Calculated properties

Compound & Case & Method & Binding energy of the two layers [J/m²] \\
\hline
SnZnTe2 & sheet, two layers, turned 180°, Te over Te & r2SCAN+D3(BJ) & 0.160 \\